| Compound | Symmetry | Functional | Result |
|---|---|---|---|
| HgCdSe2 | I-42d | MACE-MPA-0+D3(BJ) (machine-learned potential) | volume of the unit cell (16 atoms) 469.1 Å³ |
| NbNdNaKO5 | P4/nmm | DFT-r2SCAN | volume of the unit cell (Z = 2) 271.3 Å³ |
| cubic SrF2 | Fm-3m | DFT (LDA) | volume of the unit cell (12 atoms) 182.9 Å³; volume per atom 15.24 Å³ |
| BiLiNa2O4 | P2/m | DFT-PBEsol | volume of the unit cell (8 atoms) 95.92 Å³ |
| Li2Tm3PS4 | R-3m | DFT-r2SCAN | volume of the unit cell (hexagonal axes) 603.6 Å³; number of atoms in the cell 30 |
| Pd2LiH | R-3m | DFT-r2SCAN | volume of the unit cell (hexagonal axes) 136.7 Å³; number of atoms in the cell 12 |
| Hg4Cd2Se5S | Cm | r2SCAN+D4 | volume of the unit cell (24 atoms) 681.1 Å³ |
| Cd5Ta22C22 | I4/mmm | DFT-r2SCAN | volume of the unit cell (98 atoms) 1201 Å³; volume per atom 12.26 Å³ |